First-principles data

formula; functional; unit-cell volume (42 atoms) [Å³]; volume per atom [Å³]
jeppeite (potassium hexatitanate); HSE06; 530.5; 12.63